DFT results

1. hexagonal ZrH2O in P6_3/mmc, No. 194: vdW-DF3-opt2 heat of formation -1.5 eV/atom
2. KBiF6 in R-3: DFT-r2SCAN total magnetic moment per atom 0.0 μB/atom